Within PBEsol+SOC, Al5Fe4Ir (space group P4/mmm) is found to have a net magnetization of 0.25 Bohr magnetons per atom. Within r2SCANh, CrN16Ti7Zn8 (space group P1) (remark: the magnetic order is undecided) is found to have a net magnetization of 0.06 Bohr magnetons per atom. CaO3 (space group Aea2) was studied in r2SCAN, where its net magnetization equals 0.00 Bohr magnetons per atom. CoO6OsTl (space group P312) was studied in r2SCAN+U, where its net magnetization equals 0.12 Bohr magnetons per atom.